Simulation summary

With DFT-r2SCAN, we obtain for PdPt8Cu2 [C2/m] a unit-cell volume of 321.6 Å³, a number of formula units Z of 2 and a volume per atom of 14.62 Å³.
Calculations on MgAgAs-type TiPtGe with RPBE yield a unit-cell volume of 218.7 Å³, a number of atoms in the cell of 12 and a volume per atom of 18.23 Å³.
Calculations on Rb2KMg2H7 [I4/mmm] with DFT-r2SCAN yield a unit-cell volume of 368.9 Å³ and a number of atoms in the cell of 24.
With DFT-PBE, we obtain for RbO4Cl [F-43m] a unit-cell volume (24 atoms) of 480.0 Å³.
Calculations on La2InFeO6 [R-3] with SevenNet-l3i5 (machine-learned potential) (remark: not the ground state) yield a unit-cell volume (hexagonal axes) of 403.8 Å³, a number of atoms in the cell of 30 and a volume per atom of 13.46 Å³.
Calculations on InNbC2 [P6_3mc] with DFT-r2SCAN yield a unit-cell volume (8 atoms) of 124.2 Å³ and a volume per atom of 15.52 Å³.
With SevenNet-l3i5 (machine-learned potential), we obtain for Ti2V2NiZn [I-4m2] (remark: doubtful: it relaxed to a cell whose proportions differ from the given one's by over 8%) a unit-cell volume of 344.2 Å³ and a number of atoms in the cell of 24.
Calculations on Ir2Si [Fm-3m] with DFT-r2SCAN yield a unit-cell volume of 176.5 Å³ and a number of atoms in the cell of 12.